1. tetragonal Mn3Ge (I4/mmm): PBE unit-cell volume (8 atoms) 99.12 Å³, volume per atom 12.39 Å³
2. Zr2TaSe6 (R-3, no. 148): rVV10 volume of the unit cell (hexagonal axes) 668.8 Å³, number of formula units Z 3, volume per atom 24.77 Å³
3. CdHgSeTe (P3m1, no. 156): PBE cell volume 133.7 Å³, number of formula units Z 1
4. ordered Hg0.5Zn0.5 (P4/mmm, no. 123): LDA unit cell volume 36.00 Å³, number of atoms in the cell 2
5. BaPtTeO6 (P312): PET-OMat-S (machine-learned potential) volume of the unit cell 144.2 Å³, number of atoms in the cell 9, volume per atom 16.02 Å³
6. hexagonal potassium bismuthide (P6_3/mmc, no. 194): PET-OMAD-S+D3(BJ) (machine-learned potential) conventional cell volume (8 atoms) 322.4 Å³
7. Pt2ZnAu (C2/c, no. 15): r2SCAN unit cell volume 246.7 Å³, number of atoms in the cell 16
8. In2AsP (P3m1, no. 156): r²SCAN+D3(BJ) unit cell volume 106.8 Å³, number of formula units Z 1
9. Ga4AlN2As3 (R3m): PBEsol conventional cell volume (hexagonal axes) 528.4 Å³, number of formula units Z 3
10. LiZrPtGa (F-43m, no. 216): PBEsol unit-cell volume (16 atoms) 246.3 Å³
11. NbAu3Ni (C2/c, no. 15): PET-OMat-S (machine-learned potential) unit cell volume 329.6 Å³, number of formula units Z 4, volume per atom 16.48 Å³
12. Ba4GaTaO8 (C2/m): PBE unit cell volume 456.9 Å³, number of formula units Z 2
13. Ti3Nb3W2O16 (C2, no. 5): optB86b-vdW unit cell volume 538.6 Å³, number of formula units Z 2
14. MgLa2TiO6 (C2/m): r²SCAN+D3(BJ)-ATM unit cell volume (20 atoms) 241.2 Å³
15. ZrWN2 (Pnma, no. 62): r2SCAN volume of the conventional unit cell (Z = 4) 177.0 Å³
16. Ba5Sr4Mg (P4/mmm, no. 123): r2SCAN cell volume V 580.5 Å³, number of atoms in the cell 10
17. Ti8C3N2 (C2/m, no. 12): PBEsol unit cell volume 306.0 Å³, number of formula units Z 2, volume per atom 11.77 Å³
18. pilsenite (Bi4Te3) (R-3m): SevenNet-l3i5 (machine-learned potential) unit cell volume (hexagonal axes, 21 atoms) 754.0 Å³
19. Ba2BiInS5 (Cmc2_1, no. 36): r2SCAN unit-cell volume (36 atoms) 999.1 Å³
20. Si2GeO6 (C2, no. 5): MACE-MPA-0 (machine-learned potential) conventional cell volume (Z = 2) 244.8 Å³
21. BaLuP2O8 (P-3m1, no. 164): vdW-DF-cx volume of the conventional unit cell 186.7 Å³, number of formula units Z 1, volume per atom 15.56 Å³
22. AsP (P-3m1): r²SCAN+D4 cell volume (Z = 2) 93.76 Å³
23. palladosilicide (palladium silicide): r2SCAN unit cell volume 127.0 Å³, number of formula units Z 3
24. CsCuCd2Se3 (P4_2/mmc, no. 131): r²SCAN+rVV10 volume of the unit cell 392.8 Å³, number of formula units Z 2